We ran DFT (r2SCAN) on the Ti-Pd-Pt compound TiPdPt$_4$ (Cmmm) and found that its shear modulus is 89.5 GPa, its Young's modulus is 239 GPa, its Poisson ratio is 0.34, its density is 17.2 g/cm³, its hydrostatic bulk modulus is 244 GPa and its universal anisotropy index is 0.51.
When the calcium chromium fluoride CaCrF$_6$ (R-3) is calculated with r²SCAN+U, the shear modulus is 16.1 GPa, the Young's modulus is 33.5 GPa, the Poisson ratio is 0.04, the density is 2.99 g/cm³, the hydrostatic bulk modulus is 9.3 GPa and the universal anisotropy index is 7.7.
We ran DFT (r2SCAN) on the Ba-In-Al compound BaIn$_3$Al (I4mm) and found that its shear modulus is 24.7 GPa, its Young's modulus is 62.3 GPa, its Poisson ratio is 0.26, its density is 5.96 g/cm³, its hydrostatic bulk modulus is 43.9 GPa and its universal anisotropy index is 0.23.
When the Ti-Ni-Al compound Ti$_3$Ni$_4$Al$_2$ (P-3m1) is calculated with DFT (r2SCAN), the shear modulus is 57.1 GPa, the Young's modulus is 154 GPa, the Poisson ratio is 0.35, the density is 6.16 g/cm³, the hydrostatic bulk modulus is 165 GPa and the universal anisotropy index is 2.8.
When NiMo2O4 (Cc) is calculated with r²SCAN+U, the shear modulus is 39 GPa and the Young's modulus is 108 GPa.
We ran DFT (r2SCAN) on the scandium chromium silicide Sc$_2$Cr$_4$Si$_5$ (Ibam) and found that its shear modulus is 111 GPa, its Young's modulus is 248 GPa, its Poisson ratio is 0.11, its density is 4.81 g/cm³, its hydrostatic bulk modulus is 106 GPa and its universal anisotropy index is 0.24.
We ran r²SCAN+rVV10 on ZnIn$_2$TeS$_3$ (P3m1) and found that its shear modulus is 15 GPa and its Young's modulus is 41 GPa.
We ran DFT (r2SCAN) on Hf$_4$SnGe$_3$Te$_4$ (P-42m) and found that its shear modulus is 34 GPa and its Young's modulus is 78 GPa.
When the Sc-Mg-Rh compound ScMgRh$_2$ (P4/mmm) is calculated with DFT (r2SCAN), the shear modulus is 66.4 GPa, the Young's modulus is 172 GPa, the Poisson ratio is 0.29, the density is 7.32 g/cm³, the hydrostatic bulk modulus is 138 GPa and the universal anisotropy index is 0.01.
We ran DFT (r2SCAN) on the Sc-Ti-Ni compound ScTi$_2$Ni$_2$ (P4/mbm) and found that its shear modulus is 34.6 GPa, its Young's modulus is 95.4 GPa, its Poisson ratio is 0.38, its density is 5.63 g/cm³, its hydrostatic bulk modulus is 129 GPa and its universal anisotropy index is 0.82.
When LiGaTeS (I212121) is calculated with r²SCAN+rVV10, the shear modulus is 20 GPa and the Young's modulus is 51 GPa.
We ran r²SCAN+rVV10 on the silver aluminum telluride AgAl$_5$Te$_8$ (P-42m) and found that its shear modulus is 17.8 GPa, its Young's modulus is 45.7 GPa, its Poisson ratio is 0.28, its density is 4.82 g/cm³, its hydrostatic bulk modulus is 34.4 GPa and its universal anisotropy index is 0.90.
When Ca2AgAl7 (P-4m2) is calculated with DFT (r2SCAN), the shear modulus is 37.9 GPa, the Young's modulus is 95.0 GPa, the Poisson ratio is 0.25, the density is 3.02 g/cm³, the hydrostatic bulk modulus is 63.5 GPa and the universal anisotropy index is 0.31.
When the silver tantalum technetium oxide Ag$_{16}$Ta$_{15}$TcO$_{48}$ (P1) is calculated with DFT (r2SCAN), the shear modulus is 73 GPa and the Young's modulus is 193 GPa.
When the Ba-Ga-Sn compound Ba$_2$Ga$_7$Sn (P4mm) is calculated with r²SCAN+rVV10, the shear modulus is 33 GPa and the Young's modulus is 82 GPa.
When the Nb-Rh-Ir compound Nb$_5$RhIr$_4$ (P4/mmm) is calculated with DFT (r2SCAN), the shear modulus is 104 GPa, the Young's modulus is 275 GPa, the Poisson ratio is 0.33, the density is 14 g/cm³, the hydrostatic bulk modulus is 267 GPa and the universal anisotropy index is 0.99.
We ran DFT (r2SCAN) on the silver gold tantalum sulfide AgAuTa$_2$S$_4$ (P-3m1) and found that its shear modulus is 40.3 GPa, its Young's modulus is 108 GPa, its Poisson ratio is 0.34, its density is 8.81 g/cm³, its hydrostatic bulk modulus is 105 GPa and its universal anisotropy index is 4.3.
When TiVSi$_2$As$_2$ (P4mm) is calculated with DFT (r2SCAN), the shear modulus is 111 GPa, the Young's modulus is 266 GPa, the Poisson ratio is 0.20, the density is 5.64 g/cm³, the hydrostatic bulk modulus is 146 GPa and the universal anisotropy index is 0.15.
When the lanthanum platinum germanide La$_2$Pt$_3$Ge (R-3m) is calculated with DFT (r2SCAN), the shear modulus is 49 GPa and the Young's modulus is 132 GPa.
We ran DFT (r2SCAN) on the yttrium gallium oxide Y$_4$Ga$_2$O (I4/mmm) and found that its shear modulus is 52 GPa and its Young's modulus is 127 GPa.
We ran DFT (r2SCAN) on the copper indium tungsten oxide CuInW$_2$O$_8$ (C2/c) and found that its shear modulus is 53 GPa and its Young's modulus is 140 GPa.
We ran DFT (r2SCAN) on the Sc-Mg-Pt compound Sc$_4$Mg$_3$Pt (P4/mmm) and found that its shear modulus is 31.3 GPa, its Young's modulus is 80.4 GPa, its Poisson ratio is 0.29, its density is 4.30 g/cm³, its hydrostatic bulk modulus is 59.8 GPa and its universal anisotropy index is 2.8.
We ran DFT (r2SCAN) on Ba$_2$MgGe$_2$O$_7$ (P-42$_1$m) and found that its shear modulus is 37 GPa and its Young's modulus is 96 GPa.
When Ba$_3$CdCr$_4$(PO$_4$)$_8$ (P1) is calculated with r²SCAN+U, the shear modulus is 42 GPa and the Young's modulus is 101 GPa.
When the yttrium gold germanide YAuGe (P6$_3$mc) is calculated with DFT (r2SCAN), the shear modulus is 49.1 GPa, the Young's modulus is 127 GPa, the Poisson ratio is 0.29, the density is 9.48 g/cm³, the hydrostatic bulk modulus is 95.7 GPa and the universal anisotropy index is 0.35.
When the erbium manganese germanide ErMn$_6$Ge$_6$ (P6/mmm) is calculated with DFT (r2SCAN), the shear modulus is 99 GPa and the Young's modulus is 238 GPa.
We ran DFT (r2SCAN) on the strontium titanium oxide Sr$_6$TiO$_8$ (Fm-3m) and found that its shear modulus is 61.1 GPa, its Young's modulus is 152 GPa, its Poisson ratio is 0.24, its density is 4.63 g/cm³, its hydrostatic bulk modulus is 97.7 GPa and its universal anisotropy index is 0.04.
We ran r²SCAN+rVV10 on BiSbTe$_3$ (C2/m) and found that its shear modulus is 17 GPa and its Young's modulus is 41 GPa.
We ran DFT (r2SCAN) on Sc$_8$CAs$_3$Te$_4$ (R-3m) and found that its shear modulus is 55.9 GPa, its Young's modulus is 137 GPa, its Poisson ratio is 0.23, its density is 5.26 g/cm³, its hydrostatic bulk modulus is 83.9 GPa and its universal anisotropy index is 0.18.
When Li$_3$CuMgBeAl$_4$Se$_2$S$_8$ (P1) is calculated with DFT (r2SCAN), the shear modulus is 27 GPa and the Young's modulus is 71 GPa.
We ran DFT (r2SCAN) on the Y-Cu compound Y$_8$Cu (P-62m) and found that its shear modulus is 28.5 GPa, its Young's modulus is 70.3 GPa, its Poisson ratio is 0.23, its density is 4.69 g/cm³, its hydrostatic bulk modulus is 44.0 GPa and its universal anisotropy index is 0.05.
We ran DFT (r2SCAN) on ZrNbAl6 (P4/mmm) and found that its shear modulus is 105 GPa, its Young's modulus is 245 GPa, its Poisson ratio is 0.17, its density is 4.33 g/cm³, its hydrostatic bulk modulus is 122 GPa and its universal anisotropy index is 0.31.